Computed values

* Tb5Tl3 (I4/mcm): DFT-r2SCAN total magnetic moment without the 4f contribution 1.11 μB per formula unit, magnetization excluding 4f moments 0.056 T, spin polarization P at E_F (%, excl. 4f moments) 56
* NdCo12B6 (R-3m): DFT-r2SCAN total magnetic moment without the 4f contribution 9.6 μB per formula unit, magnetization excluding 4f moments 0.60 T, spin polarization P at E_F (%, excl. 4f moments) -28
* TbCdCr2O8 (I-4m2): r2SCAN+U (remark: 4f levels left out) total magnetic moment without the 4f contribution 1 μB per formula unit, magnetization excluding 4f moments 0.073 T, spin polarization P at E_F (%, excl. 4f moments) 100
* Sm3Ir (Pnma): DFT-r2SCAN total magnetic moment without the 4f contribution 0.33 μB per formula unit, magnetization excluding 4f moments 0.033 T, spin polarization P at E_F (%, excl. 4f moments) 5